Calculated properties

formula & symmetry & method & gain of the lowest order found, collinear or not, over the try's own [meV per magnetic atom] & gain of a non-collinear order with the crystal held [meV per magnetic atom] & angle between the nearest spins that lie on no one line [°] & gain of a non-collinear order over the lowest collinear one [meV per magnetic atom] & gain of a non-coplanar order over the lowest flat or collinear one [meV per magnetic atom] & lead of the lowest order, collinear or not, over parallel spins [meV per magnetic atom] \\
\hline
PrCu₃ScTc₃O₁₂ & R-3, no. 148 & r²SCAN+U+rVV10 & 7.1 & 5.9 & 137 & 7.1 & 0.0 & 178 \\